Formula  Space group  Method  Result
Fe3CuSb8  P2/m, #10  DFT-r2SCAN  mean Bader basin volume V_Bader of Fe 13.3 Å³; mean Bader basin volume V_Bader of Cu 14.4 Å³; mean Bader basin volume V_Bader of Sb 25.3 Å³
Pr3InO  Pm-3m  DFT-r2SCAN  mean Bader basin volume V_Bader of Pr 24.4 Å³; mean Bader basin volume V_Bader of In 40.8 Å³; mean Bader basin volume V_Bader of O 12.5 Å³
lithium tetrachloroaurate  C2/c, #15  DFT-r2SCAN  mean Bader basin volume V_Bader of Li 3.7 Å³; mean Bader basin volume V_Bader of Au 19.5 Å³; mean Bader basin volume V_Bader of Cl 31.0 Å³
Au2SiTe3  Cc, #9  r2SCAN+rVV10  mean Bader basin volume V_Bader of Au 25.4 Å³; mean Bader basin volume V_Bader of Si 16.4 Å³; mean Bader basin volume V_Bader of Te 33.3 Å³
MgPuF5  C2/c, #15  r2SCAN+U  mean Bader basin volume V_Bader of Mg 4.5 Å³; mean Bader basin volume V_Bader of Pu 18.6 Å³; mean Bader basin volume V_Bader of F 16.5 Å³
Ta2Co3Ni2  C2/m, #12  DFT-r2SCAN  mean Bader basin volume V_Bader of Ta 13.1 Å³; mean Bader basin volume V_Bader of Co 12.0 Å³; mean Bader basin volume V_Bader of Ni 12.5 Å³
PrCo2As2  I4/mmm, #139  DFT-r2SCAN  mean Bader basin volume V_Bader of Pr 19.7 Å³; mean Bader basin volume V_Bader of Co 12.6 Å³; mean Bader basin volume V_Bader of As 19.5 Å³
La2Pd4AuZn3  P-4m2, #115  DFT-r2SCAN  mean Bader basin volume V_Bader of La 22.0 Å³; mean Bader basin volume V_Bader of Pd 21.2 Å³; mean Bader basin volume V_Bader of Au 23.1 Å³; mean Bader basin volume V_Bader of Zn 14.8 Å³
Ba2Mo3O10  C2/m  r2SCAN+U  mean Bader basin volume V_Bader of Ba 22.8 Å³; mean Bader basin volume V_Bader of Mo 9.2 Å³; mean Bader basin volume V_Bader of O 13.1 Å³
RbZnInAs2  C2/m  r2SCAN+rVV10  mean Bader basin volume V_Bader of Rb 29.9 Å³; mean Bader basin volume V_Bader of Zn 15.8 Å³; mean Bader basin volume V_Bader of In 23.6 Å³; mean Bader basin volume V_Bader of As 35.5 Å³
La3Al2MoO9  P-3m1  r2SCAN+U  mean Bader basin volume V_Bader of La 17.6 Å³; mean Bader basin volume V_Bader of Al 3.0 Å³; mean Bader basin volume V_Bader of Mo 10.7 Å³; mean Bader basin volume V_Bader of O 11.7 Å³
VCrC  Fdd2, #43  DFT-r2SCAN  mean Bader basin volume V_Bader of V 10.1 Å³; mean Bader basin volume V_Bader of Cr 10.6 Å³; mean Bader basin volume V_Bader of C 10.5 Å³
SrZnOTe  P212121  DFT-r2SCAN  mean Bader basin volume V_Bader of Sr 19.3 Å³; mean Bader basin volume V_Bader of Zn 13.6 Å³; mean Bader basin volume V_Bader of O 15.9 Å³; mean Bader basin volume V_Bader of Te 43.6 Å³
Sc3NiAu2Zn3  P-62m  DFT-r2SCAN  mean Bader basin volume V_Bader of Sc 11.2 Å³; mean Bader basin volume V_Bader of Ni 17.0 Å³; mean Bader basin volume V_Bader of Au 27.6 Å³; mean Bader basin volume V_Bader of Zn 16.4 Å³
Rb4AuSb  C2/c, #15  DFT-r2SCAN  mean Bader basin volume V_Bader of Rb 34.7 Å³; mean Bader basin volume V_Bader of Au 43.6 Å³; mean Bader basin volume V_Bader of Sb 83.4 Å³
Bi2TeSeBr2  P3m1  r2SCAN+rVV10  mean Bader basin volume V_Bader of Bi 24.8 Å³; mean Bader basin volume V_Bader of Te 41.4 Å³; mean Bader basin volume V_Bader of Se 35.1 Å³; mean Bader basin volume V_Bader of Br 36.9 Å³